DFT results

PBEsol run on CoCuAl₂ [P4/mmm] finished: cell volume = 48.22 Å³, number of atoms in the cell = 4
PBEsol run on Mo2WO9 [P-3m1] finished: cell volume = 164.1 Å³, number of formula units Z = 1
r2SCAN run on Ra₃Dy₄O₉ [R32] finished: cell volume (hexagonal axes) = 840.5 Å³, number of atoms in the cell = 48, volume per atom = 17.51 Å³
MACE-MPA-0 (machine-learned potential) run on Ni₂Co₃Cu₃Al₂ [Pm] finished: cell volume (Z = 1) = 119.0 Å³
LDA run on HgZn₇S₆Se₂ [Cm] finished: cell volume = 644.8 Å³, number of formula units Z = 2
r2SCAN+U run on MnSeO₃ [R-3] finished: cell volume (hexagonal axes, 30 atoms) = 434.4 Å³, volume per atom = 14.48 Å³
r2SCAN run on VFe₃Ni₄ [I4/mmm] finished: cell volume (Z = 2) = 180.5 Å³
r2SCAN+D4 run on Si₂SeS₃ [P2₁] finished: cell volume = 289.3 Å³, number of formula units Z = 2
r2SCAN run on CaLaNi₆Pd₂B₂ [P6/mmm] finished: cell volume = 161.6 Å³, number of atoms in the cell = 12, volume per atom = 13.47 Å³
r2SCAN run on W₂Re [Fmmm] finished: cell volume (Z = 4) = 186.9 Å³, volume per atom = 15.57 Å³
r2SCAN run on CaFe₂Al₂B [P4/mmm] finished: cell volume = 90.66 Å³, number of formula units Z = 1
r2SCAN run on TiFe₅Si₄ [I4/mmm] finished: cell volume = 422.8 Å³, number of formula units Z = 4, volume per atom = 10.57 Å³
r2SCAN run on RhSn8Ge15O48 [P1] finished: cell volume = 949.7 Å³, number of atoms in the cell = 72
r2SCAN+D4 run on H₃POCl₂ [P1] finished: cell volume = 114.0 Å³, number of formula units Z = 1
r2SCAN+U run on MgNi₂O₄ [Cccm] finished: cell volume (Z = 4) = 278.3 Å³, volume per atom = 9.940 Å³
r2SCAN+rVV10 run on Ca2LaCu2Ge2 [R-3m] finished: cell volume (hexagonal axes, 21 atoms) = 529.8 Å³, volume per atom = 25.23 Å³
PBEsol run on SrLuZn₂Ga₂ [P-3m1] finished: cell volume (Z = 1) = 126.4 Å³
r2SCAN run on SiPN₃ [Cc] finished: cell volume (Z = 4) = 224.4 Å³
LAK run on CaF2-type CoSi₂ finished: cell volume = 152.7 Å³, number of atoms in the cell = 12
r2SCAN run on YPd9Al2 [P4/mmm] finished: cell volume = 184.9 Å³, number of atoms in the cell = 12
PBEsol run on CdIn₂GeSb₄ [I-42m] finished: cell volume = 524.8 Å³, number of formula units Z = 2
r2SCAN+rVV10 run on Ga2AlSbTe6 [P1] finished: cell volume = 1909 Å³, number of formula units Z = 6
HSE06 run on Zn₅In₂Te₆Se₂ [Cm] finished: cell volume = 896.6 Å³, number of atoms in the cell = 30
GFN1-xTB (tight binding) run on SiSn [P63mc] finished: cell volume (4 atoms) = 109.9 Å³
r2SCAN run on Hg5S3Te2 [R3m] finished: cell volume (hexagonal axes) = 890.5 Å³, number of atoms in the cell = 30
r2SCAN run on RhPt₂Cu [I4/mmm] finished: cell volume = 112.3 Å³, number of atoms in the cell = 8, volume per atom = 14.04 Å³
LDA run on TiMnIrPt [Pmmm] finished: cell volume = 53.58 Å³, number of atoms in the cell = 4
revPBE run on alpha-PbO2-type TiO₂ finished: cell volume = 127.9 Å³, number of atoms in the cell = 12
r2SCAN run on CeMnC [P4₂/mmc] finished: cell volume (6 atoms) = 103.7 Å³
PET-OMAD-S (machine-learned potential) run on In₂AlNSb₂ [I-4m2] finished: cell volume = 302.8 Å³, number of atoms in the cell = 12, volume per atom = 25.24 Å³
LDA run on NbRuIrMo [Pmmm] finished: cell volume (4 atoms) = 58.99 Å³, volume per atom = 14.75 Å³
r2SCAN run on In4As3P [P-43m] finished: cell volume (8 atoms) = 222.1 Å³, volume per atom = 27.77 Å³